Formula & Symmetry & Theory & Result \\
\hline
Ni$_{5}$IrGe$_{2}$ & Pbam & r2SCAN & convex hull distance ΔE$_{hull}$ 25 meV atom⁻¹; cohesive energy of the solid 4.97 eV/atom; electronic DOS g(E$_{F}$) 0.56 per eV per atom; Sommerfeld constant without mass enhancement 10.56 mJ/(mol K²); D$_{calc}$ 11.21 g/cm^3; formation energy with SOC -0.205 eV/atom \\
FeNi$_{3}$Pd & P$\bar{1}$ & r2SCAN & convex hull distance ΔE$_{hull}$ 73 meV atom⁻¹; cohesive energy of the solid 4.59 eV/atom; electronic DOS g(E$_{F}$) 0.67 per eV per atom; Sommerfeld constant without mass enhancement 7.90 mJ/(mol K²); D$_{calc}$ 9.53 g/cm^3 \\
Ba$_{3}$MgFe$_{2}$O$_{9}$ & P$\bar{3}$m1 & r²SCAN+U & convex hull distance ΔE$_{hull}$ 87 meV atom⁻¹; electronic DOS g(E$_{F}$) 0.27 per eV per atom; Sommerfeld constant without mass enhancement 9.6 mJ/(mol K²); D$_{calc}$ 6.11 g/cm^3 \\
Y6MnS8 & Fm-3m & r2SCAN & convex hull distance ΔE$_{hull}$ 44 meV atom⁻¹; cohesive energy of the solid 5.62 eV/atom; electronic DOS g(E$_{F}$) 0.24 per eV per atom; Sommerfeld constant without mass enhancement 8.7 mJ/(mol K²); D$_{calc}$ 4.24 g/cm^3 \\
Ba$_{2}$Mg$_{5}$Sn$_{3}$ & Ibam & r2SCAN & convex hull distance ΔE$_{hull}$ 41 meV atom⁻¹; cohesive energy of the solid 2.70 eV/atom; electronic DOS g(E$_{F}$) 0.25 per eV per atom; Sommerfeld constant without mass enhancement 5.8 mJ/(mol K²); D$_{calc}$ 4.20 g/cm^3; formation energy with SOC -0.461 eV/atom \\
Ni$_{4}$Ir$_{3}$ & I4/mmm & r2SCAN & convex hull distance ΔE$_{hull}$ 76 meV atom⁻¹; cohesive energy of the solid 5.65 eV/atom; electronic DOS g(E$_{F}$) 1.11 per eV per atom; Sommerfeld constant without mass enhancement 18.27 mJ/(mol K²); D$_{calc}$ 15.59 g/cm^3; formation energy with SOC 0.049 eV/atom \\
Ni2CoSi & P4/mmm & r2SCAN & convex hull distance ΔE$_{hull}$ 69 meV atom⁻¹; cohesive energy of the solid 5.00 eV/atom; electronic DOS g(E$_{F}$) 0.32 per eV per atom; Sommerfeld constant without mass enhancement 3.00 mJ/(mol K²); D$_{calc}$ 8.13 g/cm^3 \\
PtAu$_{14}$Sn & Amm2 & r2SCAN & convex hull distance ΔE$_{hull}$ 68 meV atom⁻¹; cohesive energy of the solid 3.56 eV/atom; electronic DOS g(E$_{F}$) 0.35 per eV per atom; Sommerfeld constant without mass enhancement 13.0 mJ/(mol K²); D$_{calc}$ 18.06 g/cm^3; formation energy with SOC -0.004 eV/atom \\
Ba$_{6}$PdAu$_{2}$ & Pnnm & r2SCAN & convex hull distance ΔE$_{hull}$ 0.0 meV atom⁻¹; cohesive energy of the solid 3.11 eV/atom; electronic DOS g(E$_{F}$) 0.63 per eV per atom; Sommerfeld constant without mass enhancement 13.41 mJ/(mol K²); D$_{calc}$ 5.09 g/cm^3; formation energy with SOC -0.527 eV/atom \\
Hf$_{2}$CrAl$_{3}$ & R$\bar{3}$m & r2SCAN & convex hull distance ΔE$_{hull}$ 0.0 meV atom⁻¹; cohesive energy of the solid 4.91 eV/atom; electronic DOS g(E$_{F}$) 0.58 per eV per atom; Sommerfeld constant without mass enhancement 8.22 mJ/(mol K²); D$_{calc}$ 7.93 g/cm^3; formation energy with SOC -0.418 eV/atom \\
MgPt$_{2}$In$_{3}$ & Pmc2$_{1}$ & r2SCAN & convex hull distance ΔE$_{hull}$ 78 meV atom⁻¹; cohesive energy of the solid 3.95 eV/atom; electronic DOS g(E$_{F}$) 0.25 per eV per atom; Sommerfeld constant without mass enhancement 3.54 mJ/(mol K²); D$_{calc}$ 10.55 g/cm^3; formation energy with SOC -0.551 eV/atom \\
Zr$_{3}$Cu$_{4}$Ga$_{4}$ & Immm & r2SCAN & convex hull distance ΔE$_{hull}$ 0.0 meV atom⁻¹; cohesive energy of the solid 4.48 eV/atom; electronic DOS g(E$_{F}$) 0.31 per eV per atom; Sommerfeld constant without mass enhancement 8.0 mJ/(mol K²); D$_{calc}$ 7.72 g/cm^3 \\
LiSn$_{2}$SbTe$_{4}$ & P2/m & r²SCAN+rVV10 & convex hull distance ΔE$_{hull}$ 23 meV atom⁻¹; cohesive energy of the solid 3.05 eV/atom; electronic DOS g(E$_{F}$) 0.09 per eV per atom; Sommerfeld constant without mass enhancement 1.76 mJ/(mol K²); D$_{calc}$ 6.14 g/cm^3; formation energy with SOC -0.372 eV/atom \\
AgNiTe & F$\bar{4}$3m & r2SCAN & convex hull distance ΔE$_{hull}$ 111 meV atom⁻¹; cohesive energy of the solid 3.28 eV/atom; electronic DOS g(E$_{F}$) 0.58 per eV per atom; Sommerfeld constant without mass enhancement 4.14 mJ/(mol K²); D$_{calc}$ 8.60 g/cm^3; formation energy with SOC -0.012 eV/atom \\
ordered Hg$_{0.2}$Cd$_{0.8}$O & C2/m & r2SCAN & convex hull distance ΔE$_{hull}$ 47 meV atom⁻¹; cohesive energy of the solid 2.94 eV/atom; electronic DOS g(E$_{F}$) 0.05 per eV per atom; Sommerfeld constant without mass enhancement 0.24 mJ/(mol K²); D$_{calc}$ 9.12 g/cm^3; formation energy with SOC -1.042 eV/atom \\
Sc$_{3}$IrIn$_{2}$Al$_{3}$ & P$\bar{6}$2m & r2SCAN & convex hull distance ΔE$_{hull}$ 31 meV atom⁻¹; cohesive energy of the solid 4.57 eV/atom; electronic DOS g(E$_{F}$) 0.30 per eV per atom; Sommerfeld constant without mass enhancement 6.39 mJ/(mol K²); D$_{calc}$ 6.04 g/cm^3; formation energy with SOC -0.711 eV/atom \\
Au$_{2}$ZnAl$_{2}$ & Pmmn & r2SCAN & convex hull distance ΔE$_{hull}$ 20 meV atom⁻¹; cohesive energy of the solid 3.46 eV/atom; electronic DOS g(E$_{F}$) 0.25 per eV per atom; Sommerfeld constant without mass enhancement 2.90 mJ/(mol K²); D$_{calc}$ 9.91 g/cm^3; formation energy with SOC -0.390 eV/atom \\
Ca$_{3}$MgIr$_{3}$ & Cmcm & r2SCAN & convex hull distance ΔE$_{hull}$ 0.0 meV atom⁻¹; cohesive energy of the solid 4.64 eV/atom; electronic DOS g(E$_{F}$) 0.29 per eV per atom; Sommerfeld constant without mass enhancement 4.76 mJ/(mol K²); D$_{calc}$ 7.70 g/cm^3; formation energy with SOC -0.443 eV/atom \\
Ta$_{2}$Mo & P4/mmm & r2SCAN & convex hull distance ΔE$_{hull}$ 19 meV atom⁻¹; cohesive energy of the solid 7.32 eV/atom; electronic DOS g(E$_{F}$) 0.86 per eV per atom; Sommerfeld constant without mass enhancement 6.06 mJ/(mol K²); D$_{calc}$ 14.8 g/cm^3; formation energy with SOC -0.147 eV/atom \\
K$_{2}$Cu$_{2}$PdSe$_{4}$ & C2/m & r2SCAN & convex hull distance ΔE$_{hull}$ 69 meV atom⁻¹; cohesive energy of the solid 3.29 eV/atom; electronic DOS g(E$_{F}$) 0.33 per eV per atom; Sommerfeld constant without mass enhancement 7.11 mJ/(mol K²); D$_{calc}$ 5.13 g/cm^3 \\
Pd3SnSb & Cm & r2SCAN & convex hull distance ΔE$_{hull}$ 78 meV atom⁻¹; cohesive energy of the solid 4.03 eV/atom; electronic DOS g(E$_{F}$) 0.36 per eV per atom; Sommerfeld constant without mass enhancement 4.25 mJ/(mol K²); D$_{calc}$ 9.72 g/cm^3; formation energy with SOC -0.403 eV/atom \\
La$_{4}$CO$_{3}$ & P2/c & r2SCAN & convex hull distance ΔE$_{hull}$ 3 meV atom⁻¹; cohesive energy of the solid 6.38 eV/atom; electronic DOS g(E$_{F}$) 0.31 per eV per atom; Sommerfeld constant without mass enhancement 5.84 mJ/(mol K²); D$_{calc}$ 7.07 g/cm^3 \\
Y$_{3}$Ni$_{2}$Sn$_{3}$ & Cmcm & r2SCAN & convex hull distance ΔE$_{hull}$ 2 meV atom⁻¹; cohesive energy of the solid 4.67 eV/atom; electronic DOS g(E$_{F}$) 0.37 per eV per atom; Sommerfeld constant without mass enhancement 7.04 mJ/(mol K²); D$_{calc}$ 6.96 g/cm^3; formation energy with SOC -0.743 eV/atom \\
ordered W$_{0.25}$Mo$_{0.75}$ & C2/m & r2SCAN & convex hull distance ΔE$_{hull}$ 2 meV atom⁻¹; cohesive energy of the solid 6.22 eV/atom; electronic DOS g(E$_{F}$) 0.49 per eV per atom; Sommerfeld constant without mass enhancement 1.17 mJ/(mol K²); D$_{calc}$ 12.47 g/cm^3; formation energy with SOC 0.004 eV/atom \\
Sc$_{4}$MgIr$_{2}$ & R$\bar{3}$m & r2SCAN & convex hull distance ΔE$_{hull}$ 36 meV atom⁻¹; cohesive energy of the solid 5.29 eV/atom; electronic DOS g(E$_{F}$) 0.85 per eV per atom; Sommerfeld constant without mass enhancement 14.00 mJ/(mol K²); D$_{calc}$ 7.07 g/cm^3; formation energy with SOC -0.706 eV/atom \\
Rh$_{4}$SnAs$_{3}$ & Imm2 & r2SCAN & convex hull distance ΔE$_{hull}$ 49 meV atom⁻¹; cohesive energy of the solid 4.72 eV/atom; electronic DOS g(E$_{F}$) 0.36 per eV per atom; Sommerfeld constant without mass enhancement 6.72 mJ/(mol K²); D$_{calc}$ 9.52 g/cm^3; formation energy with SOC -0.510 eV/atom \\
Rb$_{2}$MnFeSe$_{4}$ & Fddd & r²SCAN+rVV10 & convex hull distance ΔE$_{hull}$ 39 meV atom⁻¹; cohesive energy of the solid 3.59 eV/atom; electronic DOS g(E$_{F}$) 0.38 per eV per atom; Sommerfeld constant without mass enhancement 7.12 mJ/(mol K²); D$_{calc}$ 4.23 g/cm^3 \\
CrNiSi & Pnma & r2SCAN & convex hull distance ΔE$_{hull}$ 0.0 meV atom⁻¹; cohesive energy of the solid 4.69 eV/atom; electronic DOS g(E$_{F}$) 0.45 per eV per atom; Sommerfeld constant without mass enhancement 3.21 mJ/(mol K²); D$_{calc}$ 6.25 g/cm^3 \\
Sr$_{16}$Ti$_{12}$O$_{39}$ & P1 & r²SCAN+U & convex hull distance ΔE$_{hull}$ 5 meV atom⁻¹; electronic DOS g(E$_{F}$) 0.06 per eV per atom; Sommerfeld constant without mass enhancement 9.4 mJ/(mol K²); D$_{calc}$ 4.99 g/cm^3 \\
NbV$_{2}$Pt & Ama2 & r2SCAN & convex hull distance ΔE$_{hull}$ 25 meV atom⁻¹; cohesive energy of the solid 5.82 eV/atom; electronic DOS g(E$_{F}$) 0.97 per eV per atom; Sommerfeld constant without mass enhancement 9.20 mJ/(mol K²); D$_{calc}$ 10.71 g/cm^3; formation energy with SOC -0.464 eV/atom \\
Co$_{2}$TaGa & Fm$\bar{3}$m & r2SCAN & convex hull distance ΔE$_{hull}$ 0.0 meV atom⁻¹; cohesive energy of the solid 5.43 eV/atom; electronic DOS g(E$_{F}$) 0.18 per eV per atom; Sommerfeld constant without mass enhancement 1.72 mJ/(mol K²); D$_{calc}$ 11.85 g/cm^3; formation energy with SOC -0.370 eV/atom \\
PtSbSe & P213 & r2SCAN & convex hull distance ΔE$_{hull}$ 22 meV atom⁻¹; cohesive energy of the solid 4.06 eV/atom; electronic DOS g(E$_{F}$) 0.44 per eV per atom; Sommerfeld constant without mass enhancement 3.09 mJ/(mol K²); D$_{calc}$ 10.08 g/cm^3; formation energy with SOC -0.447 eV/atom \\